Simulation summary

Sc2S in Pnma was studied in r2SCAN meta-GGA, where its cell volume per atom equals 18.8 Å³ per atom.

Within r2SCAN shifted to the HSE06 gap+SOC, Pb2Cd(BO3)2 in C2/m is found to have a direct optical absorption onset E_onset at 1 μm⁻¹ of 3.85 eV, a calculated blueshift of the absorption onset from the bandgap of 0.56 eV, a direct optical absorption onset E_onset at 10 μm⁻¹ of 4.11 eV, a direct optical absorption coefficient α at λ = 589 nm of 0.00 per μm and a photovoltaic efficiency limit of a 0.5 μm film from direct optical transitions of 0.2 %.

Within r2SCAN meta-GGA, monoclinic Ag2Cr2AsS6 in C2/m is found to have a conduction-band effective mass of 4.50 m_0.

orthorhombic CaGaO(BO3) in Ccc2 was studied in r2SCAN meta-GGA (remark: signs depend on the cell's orientation), where its nonlinear optical coefficient d33 equals -0.86 pm/V, its nonlinear optical coefficient d31 equals 0.60 pm/V and its nonlinear optical coefficient d32 equals 0.39 pm/V.

Within r2SCAN meta-GGA, tetragonal Y3AgZn2 in P4/mmm is found to have a shear modulus G of 33.9 GPa, a Young's modulus of elasticity of 87.1 GPa, a Poisson coefficient of 0.28, a density of 6.08 g/cm³, an inverse volume compressibility of 66.9 GPa and a universal elastic anisotropy index of 0.38.

Within r2SCAN shifted to the HSE06 gap, tetragonal Cs3AgF6 in I4/mmm is found to have a calculated blueshift of the absorption onset from the bandgap of 0.30 eV, a direct optical absorption onset E_onset at 10 μm⁻¹ of 4.72 eV, a direct optical absorption coefficient α at λ = 589 nm of 0.00 per μm and a photovoltaic efficiency limit of a 0.5 μm film from direct optical transitions of 11.7 %.

tetragonal lanthanum orthoarsenate in I4_1/amd (on the lattice of LaVO4) was studied in DD-r2SCANH, where its calculated electronic band gap equals 7.49 eV.

Within r2SCAN meta-GGA, cubic ScZrNiIr in F-43m is found to have a shear modulus G of 48.5 GPa, a Young's modulus of elasticity of 132 GPa, a Poisson coefficient of 0.36, a density of 9.61 g/cm³, an inverse volume compressibility of 158 GPa and a universal elastic anisotropy index of 0.61.

monoclinic Sc4SbPTe2 in P2/m was studied in r2SCAN meta-GGA, where its elastic constant C11 equals 134 GPa, its elastic constant C12 equals 40.3 GPa, its elastic constant C13 equals 49.4 GPa, its elastic constant C22 equals 135 GPa, its elastic constant C23 equals 48.7 GPa and its elastic constant C33 equals 122 GPa.

The complex formed by Si on the Sb site and Si on the Sb site in gallium(III) antimonide-I was studied in HSE06 hybrid DFT (remark: shallow levels aren't counted), where its energetically favoured charge state throughout the gap equals -2 e.

Within r2SCAN meta-GGA, tetragonal BaY2MnS5 in I4/mcm is found to have a compression modulus of 67 GPa.

Within r2SCAN+U, rhombohedral CoSc2ZrO6 in R3 is found to have a net spin moment of 0.00 μB per atom.